First-principles data

At the r²SCAN+rVV10 level, Rh2As (Fm-3m) shows a net magnetic moment of 0.00 μB/formula unit.

According to r²SCAN+rVV10, CaAuBi (P63/mmc, No. 194) has a net magnetic moment of 0.00 μB/formula unit.

At the HISS level, CoCu6Al (R-3m) (remark: another spin order may be lower) shows a net magnetic moment of 1.92 μB/formula unit.

According to r²SCAN+rVV10, NaIr2As2 (I4/mmm) has a net magnetic moment of 0.00 μB/formula unit.

According to B3LYP, tetragonal potassium superoxide (remark: in its own antiferromagnetic order) has a net magnetic moment of 0.00 μB/formula unit.

According to DFT-PBEsol, Sc2IrPd (Fm-3m, No. 225) has a net magnetic moment of 0.00 μB/formula unit.

According to DFT-HSE06, Ag2MgSiO4 (Pc, No. 7) has a net magnetic moment of 0.00 μB/formula unit.

According to DFT-r2SCAN, NaNpOsO6 (P-31c, No. 163) has a net magnetic moment of 0.00 μB/formula unit.

At the r²SCANh level, Zn15BeTa8N24 (P1, No. 1) shows a net magnetic moment of 0.00 μB/formula unit.

According to r²SCAN+rVV10, GdTiO3 (Pnma, No. 62) has a net magnetic moment of 6.0 μB/formula unit.

According to DFT-r2SCAN, ScZrGe (P-62m, No. 189) has a net magnetic moment of 0.00 μB/formula unit.

At the r²SCAN+U level, K2NiF5 (P212121, No. 19) (remark: the magnetic order is undecided) shows a net magnetic moment of 0.00 μB/formula unit.

At the r²SCAN+rVV10 level, Cd4ZnSe5 (R3m, No. 160) shows a net magnetic moment of 0.00 μB/formula unit.

At the TASK level, Na2UI6 (R-3, No. 148) (remark: other calculations of this phase find no net moment) shows a net magnetic moment of 2.00 μB/formula unit.

According to DFT (LDA), CoNi (C2/m, No. 12) has a net magnetic moment of 2.26 μB/formula unit.

According to DFT-r2SCAN, Tm(SeO3)Br (P21/m, No. 11) (remark: 4f moments left out) has a net magnetic moment of 0.00 μB/formula unit.

At the DFT-r2SCAN level, HgMn7O12 (Im-3, No. 204) shows a net magnetic moment of 27.0 μB/formula unit.

According to DFT-r2SCAN, MnFe7 (Im-3m, No. 229) has a net magnetic moment of 22.2 μB/formula unit.

According to DFT-HSE06, FeGa2Te4 (P-42m) (remark: not the ground state) has a net magnetic moment of 4.00 μB/formula unit.

At the DFT-r2SCAN level, half-Heusler HoNiBi (remark: 4f moments left out) shows a net magnetic moment of 0.00 μB/formula unit.

At the r²SCAN+D4 level, antimony trichloride difluoride (I4, No. 79) shows a net magnetic moment of 0.00 μB/formula unit.

According to DFT-HSE06, chromium(II) oxide (P42/mmc, No. 131) has a net magnetic moment of 0.00 μB/formula unit.

According to DFT-r2SCAN, lanthanum titanium oxynitride (P-3m1, No. 164) has a net magnetic moment of 0.00 μB/formula unit.

At the DFT-r2SCAN level, Zn2GeS4 (I-42m, No. 121) shows a net magnetic moment of 0.00 μB/formula unit.